Computed values

Compound; Symmetry; Theory; Result
La3InS6; P2_12_12; r²SCAN; "elastic constant (C11) 114 GPa; elastic constant (C12) 50.9 GPa; elastic constant (C13) 47.1 GPa; elastic constant (C22) 109 GPa; elastic constant (C23) 37.0 GPa; elastic constant (C33) 110 GPa"
AuAl; Pnma; r²SCAN; "elastic constant (C11) 161 GPa; elastic constant (C12) 112 GPa; elastic constant (C13) 89.6 GPa; elastic constant (C22) 112 GPa; elastic constant (C23) 120 GPa; elastic constant (C33) 185 GPa"
Y5BiSe4; C2/m; r2SCAN+rVV10; elastic constant (C46) -26.2 GPa
Sc10Sn3Te3; P-62m; r²SCAN; "elastic constant (C11) 145 GPa; elastic constant (C12) 59.2 GPa; elastic constant (C13) 30.2 GPa; elastic constant (C33) 139 GPa; elastic constant (C44) 39.4 GPa"
C2H9N5O7; P-1; r2SCAN+rVV10; "elastic constant (C11) 37.4 GPa; elastic constant (C12) 25.0 GPa; elastic constant (C13) 20.2 GPa; elastic constant (C22) 42.6 GPa; elastic constant (C23) 24.5 GPa; elastic constant (C33) 54.4 GPa"
Sr3Ge2As4; P2_1/c; r2SCAN+rVV10; elastic constant (C46) 10.6 GPa
SrLaRh4; F-43m; r²SCAN; "elastic constant (C11) 179 GPa; elastic constant (C12) 109 GPa; elastic constant (C44) 52.1 GPa"
C5H6OS2; P2_1/c; r2SCAN+rVV10; "elastic constant (C44) 9.4 GPa; elastic constant (C55) 4.6 GPa; elastic constant (C66) 3.3 GPa; elastic constant (C15) 1.9 GPa; elastic constant (C25) 1.7 GPa; elastic constant (C35) 0.9 GPa"
Nb6MoIr; Amm2; r²SCAN; "elastic constant (C44) 56.0 GPa; elastic constant (C55) 113 GPa; elastic constant (C66) 64.4 GPa"
K2NbO2F3; Pnma; r²SCAN; "elastic constant (C11) 55.3 GPa; elastic constant (C12) 21.5 GPa; elastic constant (C13) 13.7 GPa; elastic constant (C22) 92.1 GPa; elastic constant (C23) 28.3 GPa; elastic constant (C33) 73.2 GPa"
Mn3Co3Ga2; Pmmm; r²SCAN; "elastic constant (C44) 121 GPa; elastic constant (C55) 77.9 GPa; elastic constant (C66) 120 GPa"
chalcopyrite copper aluminum diselenide; -; r²SCAN; "elastic constant (C11) 97.8 GPa; elastic constant (C12) 56.9 GPa; elastic constant (C13) 59.7 GPa; elastic constant (C33) 99.8 GPa; elastic constant (C44) 43.4 GPa; elastic constant (C66) 42.4 GPa"